Task: estimate the r²SCAN result for rhombohedral Zn3MnCr8Se16 (R3m, #160).
Answer: Pugh ratio (K/G) 2.20, longitudinal acoustic velocity 4.79 km/s, shear-wave speed cs 2.55 km/s, average sound velocity 2.85 km/s, Debye temperature TD 307 K and lower limit of lattice thermal conductivity 0.72 W/m-K

Q: What does r²SCAN give for tetragonal LaNiRhGa2 (P4/nmm, #129) (remark: metallic, and in good metals electrons carry most of the heat)?
A: The Pugh ratio (K/G) is 2.87, the longitudinal acoustic velocity is 4.56 km/s, the shear-wave speed cs is 2.22 km/s, the average sound velocity is 2.50 km/s, the Debye temperature TD is 284 K and the lower limit of lattice thermal conductivity is 0.73 W/m-K.